Calculations on ZrTb3Na3S8 (space group R-3m) with r2SCAN shifted to the HSE06 gap yield a long-wavelength refractive index of 2.29, a high-frequency dielectric constant of 5.26, a 589 nm refractive index of 2.44, an optical anisotropy Δn in the long-wavelength limit of 0.177, an optical birefringence at 589 nm of 0.231 and a photon energy at which the direct absorption coefficient reaches 1 μm⁻¹ of 2.95 eV.
With r2SCAN with spin–orbit coupling, we obtain for ordered BaTe0.2S0.8 (space group C2/m) a conductivity-to-relaxation-time ratio (undoped, most conductive direction, 900 K) of 7.5e-05 ×10¹⁸ per Ω m s, an undoped conductivity-to-relaxation-time ratio in the second most conductive principal direction at 900 K of 4.7e-05 ×10¹⁸ per Ω m s and a smallest principal value of intrinsic σ/τ at 900 K of 4.5e-05 ×10¹⁸ per Ω m s.
Calculations on Sr2Ir2Zn3 (space group C2/m) with DFT (r2SCAN) yield a principal component of the electric field gradient at the strontium site of -10.3 ×10²¹ V/m², a quadrupole asymmetry parameter for strontium of 0.71, a Sr quadrupolar coupling magnitude of 75.7 MHz and a highest nuclear quadrupole resonance frequency of strontium of 12.1 MHz.
Calculations on Zn3BN3 (space group P-6) with DFT (r2SCAN) yield a D_calc of 4.98 g/cm3, an energy relative to competing phases of 62 meV per atom and a cohesive energy per atom of 3.92 eV/atom.
With HSE06 with spin–orbit coupling, we obtain for SnRhTe (space group P21/c) a smallest principal value of intrinsic σ/τ at 300 K of 6.6e-05 ×10¹⁸ per Ω m s, a smallest principal value of intrinsic σ/τ at 600 K of 0.044 ×10¹⁸ per Ω m s and a smallest principal value of intrinsic σ/τ at 900 K of 0.53 ×10¹⁸ per Ω m s.
Calculations on Ta3Cu (space group Cmmm) with DFT-PBEsol yield a bulk modulus B0 of 197 GPa.
Calculations on In2AuAg3MgCa (space group R3m) (R3m atomic arrangement with 17% mixed pairs) with DFT-PBEsol yield a mean atomic volume of 19.8 Å^3/atom.
Calculations on Sr2Zn3Ga4Si (space group P-4m2) (-1.6% biaxial strain in the (001) plane) with DFT (r2SCAN) yield an a-axis lattice constant of 4.251 angstrom, a unit-cell parameter c of 10.90 angstrom, a D_calc of 5.717 g/cm3, a nearest-neighbor distance averaged over all atoms of 2.695 angstrom, a minimum first-shell distance around Ga of 2.530 angstrom and a maximum distance from Ga to its first-shell neighbors of 2.580 angstrom.
Calculations on CoMoWTi (space group Imm2) (+0.5% [010] uniaxial strain) with DFT-PBEsol yield a maximum distance from W to its first-shell neighbors of 3.120 angstrom and an average transverse strain of -0.166 %.
Calculations on PtIr2Mg3Y2La (space group Amm2) with DFT (r2SCAN) yield a principal component of the electric field gradient at the yttrium site of 3.16 ×10²¹ V/m² and a quadrupole asymmetry parameter for yttrium of 0.86.
With hybrid DFT (HSE06), we obtain for ordered CdI1.5Br0.5 (space group Cmc21) a calculated band-gap energy of 3.90 eV.
With DFT (r2SCAN), we obtain for the 119Sn Mössbauer parameters of Sn2PuRbBr8 (space group P-1) a Sn isomer shift δ (vs. CaSnO3 or SnO2) of 3.92 mm/s, a nuclear quadrupole splitting of Sn of 1.06 mm/s, a principal component of the electric field gradient at the tin site of -12.7 ×10²¹ V/m² and a quadrupole asymmetry parameter for tin of 0.20.
With r2SCAN+rVV10, we obtain for Cs3Ca2PbI9 (space group P-3m1) a ΔE_hull of 47 meV per atom, a cohesive energy per atom of 3.12 eV/atom, a D_calc of 4.31 g/cm3 and a spin-orbit-corrected formation energy per atom of -1.560 eV/atom.
Calculations on C11H12OS2 (space group P-1) with r2SCAN+rVV10 yield a pressure coefficient of the band gap dE_g/dP of -147 meV/GPa, a calculated ∂Eg/∂(ln V) of 1.53 eV, a calculated rate of change of the minimum vertical gap with the natural logarithm of volume of 1.39 eV and a bulk modulus of elasticity of 10.4 GPa.
With DFT (r2SCAN), we obtain for Ga2YGe2 (space group P-3m1) an ε″ (interband, 0.5 eV) of 22, an ε″ (interband, 0.75 eV) of 17, an ε″ (interband, 1 eV) of 20, an ε″ (interband, 1.25 eV) of 26, an ε″ (interband, 1.5 eV) of 26 and an ε″ (interband, 2 eV) of 22.
With r2SCAN+rVV10, we obtain for PdBa6Se5 (space group C2/m) a calculated minimum vertical gap between the valence and conduction bands of 2.01 eV.
Calculations on URa2F8 (space group C2/m) with r2SCAN+U yield an average electron effective mass of 49.00 m_0.
With DFT (r2SCAN), we obtain for the (01-12) surface of calcium zirconium phosphate (space group R-3) (terminated by P over O, from the bulk band edges) a surface ionization potential (IP) of 8.80 eV.
With G0W0+BSE, we obtain for scandium oxyiodide (space group Pmmn) a n(589 nm) with excitonic effects of 2.104.
With DFT (r2SCAN), we obtain for Mo3B (space group Cmcm) a Wulff shape elongation of 1.02, a Wulff shape flatness of 1.13, a fraction of the Wulff shape covered by the predominant {hkl} family of 18 %, an area-weighted mean surface energy from the Wulff construction of 3.09 J/m2, a 5 nm particle formation energy of 0.131 eV/atom and an equilibrium morphology sphericity of 0.97.
With r2SCAN+rVV10, we obtain for ordered ZnTe0.25S0.75 (space group P-43m) a mean atomic volume of 21.4 Å^3/atom.
With DFT (r2SCAN), we obtain for NaCl-type holmium monoarsenide (remark: 4f levels left out) a calculated band-gap energy of 0.00 eV.
Calculations on Pnma YScO3(001) on F-43m ZnSe(110) with r2SCAN+rVV10 yield a work of separation (WoS) of 1.30 J/m2, a shortest interatomic distance across the interface of 1.95 angstrom and an interface dipole barrier of -0.79 eV.
With rev-vdW-DF2, we obtain for CdZnSn2Te4 (space group P3m1) (superlattice with 2/2 periodicity) a mean atomic volume of 34.9 Å^3/atom.